r2SCAN meta-GGA predicts that the (100) surface of Y3Tl in Pm-3m (remark: on the YTl side of (100), N next to Y, H to Tl and Y) has a barrier to splitting adsorbed NH3 in r2SCAN of 0.89 eV, an energy of NH3's fragments side by side in r2SCAN of -0.75 eV and a transition-state energy for splitting NH3 in r2SCAN of -0.078 eV.